Sc4C2SbAs (P-6m2) was studied in DFT-r2SCAN, where its unit cell volume (8 atoms) equals 138.3 Å³.